First-principles data

HfGa2-type TiAl2 by PET-MAD corrected by r2SCAN, by thermodynamic integration -> melting point 1866 K, heat of fusion by a potential corrected by DFT 92.7 kJ/mol, solid-to-liquid volume change predicted by a DFT-corrected ML potential 8.5 %